Calculated properties

800 nm Ga18In18N36 layer (doping level 4E16/cm³) containing Ca impurities
functional: VASP (PBE+U)
level above the valence edge: 0.5029 eV
log10 of the dark current: -20.1 A/cm²